DFT results

Q: What does SevenNet-l3i5 (machine-learned potential) give for Ga1 O1 Zr3 (Cmcm, #63) (remark: doubtful: it relaxed to a cell whose proportions differ from the given one's by over 8%)?
A: The unit cell volume (Z = 4) is 353.0 Å³.

Q: What does MACE-MPA-0 (machine-learned potential) give for ordered HgGa0.5Al0.5O2 (P-3m1, #164)?
A: The unit cell volume (8 atoms) is 105.8 Å³.

Q: What does OFR2 give for Mo1 Nb2 Ni1 (P4/mmm, #123)?
A: The unit cell volume is 61.23 Å³ and the number of atoms in the cell is 4.

Task: estimate the r²SCAN result for CsKScBiSe4 (P2/m).
Answer: unit cell volume 241.6 Å³ and number of formula units Z 1

Q: What does PBE give for Pb3 Sc5 (P6_3/mcm, #193)?
A: The unit cell volume (16 atoms) is 393.8 Å³.

Q: What does PET-OMAD-S (machine-learned potential) give for Hf1 N1 Ti1 Zn1 (Cmcm, #63)?
A: The unit cell volume (16 atoms) is 214.0 Å³.

Task: estimate the r²SCAN result for Ag2 Au8 Sc1 (C2/m, #12).
Answer: unit cell volume 387.6 Å³ and number of formula units Z 2

Task: estimate the r²SCAN result for PtSnSe (P213).
Answer: unit cell volume (12 atoms) 252.4 Å³

Task: estimate the r2SCAN+rVV10 result for Ta3SeS5 (P31m).
Answer: unit cell volume 179.5 Å³, number of formula units Z 1 and volume per atom 19.94 Å³

Q: What does MACE-MPA-0 (machine-learned potential) give for cubic perovskite magnesium metastannate?
A: The unit cell volume (5 atoms) is 65.07 Å³.

Q: What does PET-OMAD-S (machine-learned potential) give for chalcopyrite silver indium selenide (I-42d, #122)?
A: The unit cell volume is 437.0 Å³, the number of atoms in the cell is 16 and the volume per atom is 27.31 Å³.

Task: estimate the PBE result for calcium nickel nitride (P4_2/mmc, #131).
Answer: unit cell volume 89.52 Å³, number of atoms in the cell 6 and volume per atom 14.92 Å³

Q: What does LDA give for Hg2 S2 Se1 Zn1 (Cm, #8)?
A: The unit cell volume is 282.7 Å³ and the number of formula units Z is 2.

Q: What does PBEsol give for Cd1 K1 Rb1 S2 (I-4m2, #119)?
A: The unit cell volume (10 atoms) is 296.4 Å³ and the volume per atom is 29.64 Å³.

Task: estimate the PET-OMAD-S+D3(BJ) (machine-learned potential) result for K1 La1 O6 Ti2 (Fm-3m, #225).
Answer: unit cell volume (40 atoms) 462.3 Å³

Q: What does SevenNet-l3i5 (machine-learned potential) give for Al1 Cd1 Ga3 Mg1 O8 (R3m, #160)?
A: The unit cell volume (hexagonal axes) is 467.8 Å³ and the number of formula units Z is 3.

Q: What does PBEsol give for Co3 Fe1 (P4/mmm, #123)?
A: The unit cell volume (Z = 1) is 42.27 Å³ and the volume per atom is 10.57 Å³.

Task: estimate the PBE result for Mg2 Nd1 Si2 (P4/mmm, #123).
Answer: unit cell volume (5 atoms) 105.3 Å³

Task: estimate the PBEsol result for H1 Hg2 Rh4 Sc3 (I4/mmm, #139).
Answer: unit cell volume 309.4 Å³ and number of formula units Z 2

Task: estimate the optB88-vdW result for Cr1 Mn2 Pt1 (P4/mmm, #123) (remark: doubtful).
Answer: unit cell volume (4 atoms) 51.55 Å³ and volume per atom 12.89 Å³

Q: What does LDA give for La2 S2 Se1 (Immm, #71)?
A: The unit cell volume (10 atoms) is 315.1 Å³.

Q: What does HSE06 give for Au3 Bi2 La3 Sb2 (I2_13, #199)?
A: The unit cell volume is 1081 Å³ and the number of formula units Z is 4.

Task: estimate the PBEsol result for Mn2 Si1 V1 (Fm-3m, #225).
Answer: unit cell volume 175.6 Å³, number of atoms in the cell 16 and volume per atom 10.97 Å³

Task: estimate the r²SCAN result for dicalcium hexaborate (P2_1/c, #14).
Answer: unit cell volume 738.7 Å³, number of atoms in the cell 76 and volume per atom 9.720 Å³

Q: What does r2SCAN+rVV10 give for Nd1 O3 Sr2 (Immm, #71)?
A: The unit cell volume is 196.8 Å³ and the number of atoms in the cell is 12.

Task: estimate the WC result for Ca2 Ni3 Pt1 (R-3m, #166).
Answer: unit cell volume (hexagonal axes) 282.3 Å³, number of atoms in the cell 18 and volume per atom 15.68 Å³

Task: estimate the r²SCAN result for Al1 Pr2 Zn1 (P4/mmm, #123).
Answer: unit cell volume (4 atoms) 104.3 Å³

Task: estimate the LDA result for NbFePt2 (P4/mmm).
Answer: unit cell volume (Z = 1) 55.93 Å³

Task: estimate the r²SCAN result for As1 Ga4 P3 (Pmm2, #25).
Answer: unit cell volume 166.7 Å³ and number of formula units Z 1

Task: estimate the PET-OMAD-S (machine-learned potential) result for B2 Hf1 Re1 (Amm2, #38).
Answer: unit cell volume (8 atoms) 88.01 Å³

Q: What does r²SCAN give for K4 P2 Zn1 (R-3m, #166)?
A: The unit cell volume (hexagonal axes) is 716.8 Å³ and the number of atoms in the cell is 21.

Q: What does PBEsol give for Au1 Ge1 Rh2 (Fm-3m, #225)?
A: The unit cell volume (16 atoms) is 236.8 Å³.